{"compound": "MgLiCuSnS4", "space_group": "I-4", "system": "+3% biaxial strain in the (001) plane", "method": "r2SCAN meta-GGA", "lowest optical phonon frequency at Γ (imaginary shown as negative) [cm^-1]": 84.65}
{"compound": "Sr2LaGa11O20", "space_group": "No. 8", "method": "r2SCAN meta-GGA", "zz component of the La electric-field-gradient tensor in its principal axis system [×10²¹ V/m²]": -11.4, "electric field gradient asymmetry η at the lanthanum nucleus": 0.09, "La NQCC (absolute value) [MHz]": 56.7, "highest NQR transition frequency for La [MHz]": 12.2}
{"compound": "F-43m CdSe(110) on P-4m2 CdZnTe2(112) [zincblende (110)]", "method": "r²SCAN+rVV10 with HSE06 band edges", "remark": "not checked against measurements", "valence band offset of CdSe with respect to CdZnTe2 [eV]": -0.82, "conduction band offset of CdSe with respect to CdZnTe2 [eV]": -0.96}
{"compound": "MgAg2Zn", "space_group": "P4/mmm", "system": "on the lattice of MgAg2Sn", "method": "r2SCAN meta-GGA", "N(E) within ~0.2 eV of EF [states/eV per atom]": 0.299}